First-principles data

Formula & Space group & Theory & Result \\
\hline
triclinic Al₃Ga₂Zn₂ & P1̄ & DFT (r2SCAN) & electrons per atom (filled shells, Al 3p) 2.3; band centre from the Fermi level (filled shells, Al 3p) -4.43 eV \\
orthorhombic Mn₄V₃Nb & Pmmm & DFT (r2SCAN) & electrons per atom (filled shells, Nb 4d) 4.4; band centre from the Fermi level (filled shells, Nb 4d) -2.58 eV; electrons per atom (filled shells, V 3d) 3.9; band centre from the Fermi level (filled shells, V 3d) -1.91 eV; electrons per atom (filled shells, Mn 3d) 5.8; band centre from the Fermi level (filled shells, Mn 3d) -2.41 eV \\
V5CrAl2 & I4/mmm & DFT (r2SCAN) & electrons per atom (filled shells, V 3d) 4.0; band centre from the Fermi level (filled shells, V 3d) -1.76 eV; electrons per atom (filled shells, Cr 3d) 5.2; band centre from the Fermi level (filled shells, Cr 3d) -1.86 eV; electrons per atom (filled shells, Al 3p) 2.5; band centre from the Fermi level (filled shells, Al 3p) -3.14 eV \\
monoclinic Ir₂B₃ & C2/m & DFT (r2SCAN) & electrons per atom (filled shells, Ir 5d) 7.7; band centre from the Fermi level (filled shells, Ir 5d) -4.70 eV; electrons per atom (filled shells, B 2p) 2.4; band centre from the Fermi level (filled shells, B 2p) -6.53 eV \\
monoclinic Bi₂InPt₂ & P2₁/m & DFT (r2SCAN) & electrons per atom (filled shells, Bi 6s) 1.8; band centre from the Fermi level (filled shells, Bi 6s) -10.98 eV; electrons per atom (filled shells, Bi 6p) 3.1; band centre from the Fermi level (filled shells, Bi 6p) -3.06 eV \\
tetragonal Ni₁₅Fe₄Sb & P4/mmm & DFT (r2SCAN) & electrons per atom (filled shells, Sb 5p) 3.6; band centre from the Fermi level (filled shells, Sb 5p) -5.50 eV \\
monoclinic AgSbO₃ & C2/m & DFT (r2SCAN) & electrons per atom (filled shells, O 2p) 5.0; band centre from the valence band top (filled shells, O 2p) -3.71 eV \\
rhombohedral Ba₇ZrB₆O₁₈ & R3̄ & DFT (r2SCAN) & electrons per atom (filled shells, O 2p) 5.1; band centre from the valence band top (filled shells, O 2p) -2.34 eV \\
TiPd2Pt & Amm2 & DFT (r2SCAN) & electrons per atom (filled shells, Ti 3d) 2.7; band centre from the Fermi level (filled shells, Ti 3d) -2.75 eV; electrons per atom (filled shells, Pd 4d) 9.3; band centre from the Fermi level (filled shells, Pd 4d) -3.43 eV; electrons per atom (filled shells, Pt 5d) 9.0; band centre from the Fermi level (filled shells, Pt 5d) -3.78 eV \\
Sc3Rh3GeAs2 & P-62m & DFT (r2SCAN) & electrons per atom (filled shells, Ge 4p) 3.0; band centre from the Fermi level (filled shells, Ge 4p) -4.09 eV; electrons per atom (filled shells, As 4s) 1.5; band centre from the Fermi level (filled shells, As 4s) -12.23 eV; electrons per atom (filled shells, As 4p) 3.9; band centre from the Fermi level (filled shells, As 4p) -4.32 eV \\
tetragonal SnAu₆Mn & P4/mmm & DFT (r2SCAN) & electrons per atom (filled shells, Sn 5p) 2.9; band centre from the Fermi level (filled shells, Sn 5p) -3.96 eV \\
Be2(BO3)(OH) & Pbca & DFT (r2SCAN) & electrons per atom (filled shells, H 1s) 0.3; band centre from the valence band top (filled shells, H 1s) -5.29 eV; electrons per atom (filled shells, B 2p) 1.1; band centre from the valence band top (filled shells, B 2p) -4.33 eV; electrons per atom (filled shells, O 2p) 5.0; band centre from the valence band top (filled shells, O 2p) -2.93 eV \\